First-principles data

FePd₈Ag₂ (C2/m) was studied in r²SCAN+SOC, where its hardness parameter κ equals 1.38, its theoretical maximum energy product equals 31 kJ/m³ and its spin magnetization equals 0.39 T.

Ni₂PtZn (I4̄m2) was studied in r²SCAN+SOC, where its hardness parameter κ equals 3.57, its theoretical maximum energy product equals 25 kJ/m³ and its spin magnetization equals 0.35 T.